DFT results

r2SCAN predicts that Cr₂CaSr₄O₆S₂ (P4̄m2) has an electrons per atom (filled shells, Cr 3d) of 4.2, a band centre from the valence band top (filled shells, Cr 3d) of -2.33 eV, an electrons per atom (filled shells, O 2p) of 5.2, a band centre from the valence band top (filled shells, O 2p) of -3.48 eV, an electrons per atom (filled shells, S 3p) of 5.4 and a band centre from the valence band top (filled shells, S 3p) of -2.78 eV.

r2SCAN gives Ir₃Sr₂Ge₅ (Ibam) a plasma frequency of 2.78 eV, a rms Fermi velocity of 3.93 ×10⁵ m/s, a resistivity times mean free path of 26.7 ×10⁻¹⁶ Ω m², a lowest plasma frequency of 2.72 eV, a highest plasma frequency of 2.84 eV and a resistivity times mean free path along best axis of 24.9 ×10⁻¹⁶ Ω m².

r2SCAN predicts that Be₂ZnSrF₈ (C2/m) has a field gradient Vzz (Sr) of -9.02 ×10²¹ V/m², a field gradient's asymmetry (Sr) of 0.22, a quadrupole coupling size (Sr) of 66.6 MHz, a highest NQR line (Sr) of 11.1 MHz, a field gradient Vzz (Zn) of -5.31 ×10²¹ V/m² and a field gradient's asymmetry (Zn) of 0.42.

r2SCAN+rVV10 predicts that CaC₈O₄F₄·4H₂O (P2₁/m) has an electrons per atom (filled shells, H 1s) of 0.4, a band centre from the valence band top (filled shells, H 1s) of -7.22 eV, an electrons per atom (filled shells, C 2p) of 2.3, a band centre from the valence band top (filled shells, C 2p) of -5.62 eV, an electrons per atom (filled shells, O 2p) of 4.9 and a band centre from the valence band top (filled shells, O 2p) of -3.55 eV.

r2SCAN with HSE06 band edges predicts that Li substituting for Zn in orthorhombic zinc germanium nitride (Pna2₁) (in equilibrium with the phases into which the crystal would decompose) (remark: further charges may be stable) has a formation energy with Fermi level at valence band top (charge 0) of 2.23 eV and a formation energy with Fermi level at valence band top (charge -1) of 2.66 eV.

r2SCAN+U gives BeCu₄O₅ (I4̄m2) (remark: not an altermagnet) a spin polarisation of a current along its best direction of 0.00 %, a largest altermagnetic splitting of 0.00 eV and a mean altermagnetic splitting of 0.000 eV.

OFR2 predicts that GaHf₄GeC₂ (P6̄m2) has a density of states within about 0.2 eV of the Fermi level of 0.336 states/eV per atom.

HSEsol gives CaSrNaKI₆ (R3) a calculated band gap of 4.91 eV.